Compound, Space group, Theory, Reflectance at a wavelength of 450 nm [%], Reflectance at a wavelength of 550 nm [%], Reflectance at a wavelength of 633 nm [%], Reflectance at a wavelength of 650 nm [%]
Al1 Au1 La1, "P-6m2, #187", r²SCAN, 47, 49, 49, 51